| compound | space group | functional | net spin moment (with spin-orbit coupling) [μB per formula unit] |
|---|---|---|---|
| Y6AuSb2 | P-62m | r2SCAN+rVV10 | 5.05 |
| Ca6PtBi2 | P-62m | r2SCAN+rVV10 | 0.59 |
| monoclinic Ba6Bi2AsS | P21/c | r2SCAN+rVV10 | 0.96 |
| monoclinic YTh3O8 | C2/m | DFT-r2SCAN | 0.99 |
| Fr3KCd2F9 | P-3m1 | DFT-r2SCAN | 1.00 |
| tetragonal Y4Pt | I-42d | DFT-r2SCAN | 1.09 |
| tetragonal La5Au2Bi | I4/mcm | DFT-r2SCAN | 1.10 |
| hexagonal Zr4AuInC2 | P-6m2 | DFT-r2SCAN | 0.57 |